{"compound": "monoclinic La₃Bi₆SbAs₂", "space_group": "C2/m", "method": "HSE", "mean atomic volume [Å³ per atom]": 29}
{"compound": "cubic CuInSn", "space_group": "F4̄3m", "system": "(110) surface, 8.9 Å thick layer", "method": "r²SCAN", "remark": "doubtful", "density of states N(E) averaged over approximately EF ± 0.2 eV [states/eV per atom]": 0.294}
{"compound": "rhombohedral Ga₂Al₃P₂Sb₃", "space_group": "R3m", "method": "r2SCAN+SOC", "remark": "doubtful: it includes the strain energy of another functional's geometry", "enthalpy of formation [eV atom⁻¹]": -0.3}
{"compound": "monoclinic BaAg₂SiTeSe₃", "space_group": "Cm", "method": "r2SCAN+rVV10", "Te 5s-band center vs. VBM (occupied states) [eV]": -11.64, "Te 5p PDOS per atom integrated over occupied states": 4.7, "Te 5p-band center vs. VBM (occupied states) [eV]": -3.09, "Se 4p PDOS per atom integrated over occupied states": 4.8, "Se 4p-band center vs. VBM (occupied states) [eV]": -3.51}
{"compound": "Heusler Pd₂HfSn", "system": "Hf/Pd site exchange, charge: 0", "method": "r²SCAN", "formation energy of a close antisite pair [eV]": 1.73}
{"compound": "tetragonal Y₂IrCu₃Ga₄", "space_group": "P4̄m2", "method": "r²SCAN", "DOS at EF with SOC [per eV per atom]": 0.46}
{"compound": "monoclinic ZrZnIn", "space_group": "C2/m", "method": "r²SCAN", "Zr 4d PDOS at EF (states/eV/Zr atom)": 1.12, "Zn 3d PDOS at EF (states/eV/Zn atom)": 0.018, "In 5s PDOS at EF (states/eV/In atom)": 0.027, "In 5p PDOS at EF (states/eV/In atom)": 0.21}
{"compound": "monoclinic TiS₂", "space_group": "C2/m", "system": "2D form, 3-layer slab", "method": "rVV10", "cleavage energy Ecl [J/m²]": 0.4}
{"compound": "rhombohedral SrBi₂O₄", "space_group": "R3̄m", "system": "+4.5% strain applied along the [112̄0] axis", "method": "GW (G₀W₀@HSE06)", "calculated minimum direct band gap [eV]": 3.829}
{"compound": "trigonal Ge₂SnS₃", "space_group": "P3̄m1", "method": "r²SCAN", "mean atomic volume [Å³ per atom]": 21}
{"compound": "orthorhombic Rh₂ZrSi", "space_group": "Cmcm", "method": "r²SCAN", "Vzz(Si) [×10²¹ V/m²]": 0.57, "asymmetry parameter of the electric field gradient at Si": 0.78}
{"compound": "monoclinic Ba₂CaCuMn₂F₁₄", "space_group": "C2/c", "system": "evaluated at temperature T = 300 K", "method": "r2SCAN+U", "cubic force at classical thermal amplitudes (% of harmonic)": 20, "four-phonon percentage of the total scattering rate of heat-carrying phonons": 12, "percentage contribution of tunneling to thermal conductivity": 36}